Computed values

1. hauerite (MnS2): HSEsol heat of formation -0.81 eV/atom [measured: formation enthalpy -225.71 kJ/mol, or -0.77978 eV/atom (298 K)]
2. NaLaZr2O6 (R3): MACE-MPA-0 (machine-learned potential) cell volume per atom 14.0 A^3/atom
3. D019 Ti3In (P63/mmc): r2SCAN elastic tensor component C11 187 GPa, elastic tensor component C12 90.1 GPa, elastic tensor component C13 66.2 GPa, elastic tensor component C33 229 GPa, elastic tensor component C44 40.0 GPa
4. ordered YP0.5Sb0.5 (P4/mmm): LDA+U cell volume per atom 24.8 A^3/atom